## In2Mg4Y in P42/mnm
r2SCAN results
field gradient Vzz (In): 7.43 ×10²¹ V/m²
field gradient's asymmetry (In): 0.61
quadrupole coupling size (In): 139 MHz
highest NQR line (In): 22.4 MHz

## In4IrCa in Pmma, p-type carriers
r2SCAN + SOC results
remark: The undoped crystal's own electrons and holes change the coefficient by 10 μV/K or more up to 10²¹ per cm³ at 300 K, up to 10²¹ at 600 K and up to 10²¹ at 900 K, and the second set's often at heavier doping and lower temperature too. Those values, of which some even have their sign reversed, hang on the overlap, and on giving electrons and holes the same relaxation time. HSE06 gives these bands no gap
Seebeck coefficient at 300 K (doping 1e+18 per cm³): 0 μV/K
Seebeck coefficient at 300 K (doping 1e+19 per cm³): 0 μV/K
Seebeck coefficient at 300 K (doping 1e+20 per cm³): 0 μV/K
Seebeck coefficient at 300 K (doping 1e+21 per cm³): -1 μV/K